Compound & Space group & Case & Theory & Remark & Electron band mass [m_e] \\
\hline
Tl2Hg2UI6 & C2/m, No. 12 & - & r2SCAN+rVV10 & - & 19.00 \\
zircon GdVO4 & - & - & PBEsol & - & 1.03 \\
CuAgSbO3 & Pc, No. 7 & using the CuAgBiO3 cell parameters & HSE12s+SOC & - & 1.33 \\
C8HKN4O2 & P21/c, No. 14 & - & r2SCAN+rVV10 & - & 5.00 \\
CsHSe & Ama2, No. 40 & - & MGGAC & - & 0.56 \\
Pb3Ho2Sn3S12 & Pmc21 & - & r²SCAN & - & 0.47 \\
Tb(CH3ON)2(HCO2)3 & C2 & - & r²SCAN & - & 7.60 \\
CaMg5P4 & P-3m1, No. 164 & - & r²SCAN & - & 0.46 \\
C6H5NO3 & P21/m, No. 11 & at a pressure of 4 GPa & rev-vdW-DF2 & - & 1.60 \\
AcH2F & P63/mmc, No. 194 & - & r²SCAN & - & 1.50 \\
KCuBi2O2Se2 & P-4m2, No. 115 & using the AgCuBi2O2Se2 cell parameters & LAK & - & 0.25 \\
K3Sm3ThSe8 & R-3m, No. 166 & - & r2SCAN+rVV10 & - & 0.71 \\
C4H2N3S2 & P-1, No. 2 & - & r2SCAN+rVV10 & - & 2.40 \\
Na2InNbO4 & I-42m & - & GAM & doubtful: it relaxed to a cell whose proportions differ from the given one's by over 8% & 0.69 \\
RbBa2PtO4 & I4/mmm, No. 139 & - & r²SCAN & - & 6.50 \\
Tl2UPuO6 & Fm-3m, No. 225 & - & r²SCAN & - & 16.00 \\